r²SCAN+rVV10 predicts that Zr2O3Se in P4/nmm has a compression modulus of 88 GPa. SevenNet-0 (machine-learned potential) gives Si2Ge3C in Imm2 (remark: doubtful: it relaxed to a cell whose proportions differ from the given one's by over 8%) a lowest optical-branch frequency at the BZ center (negative for an imaginary mode) of 101.6 cm^-1.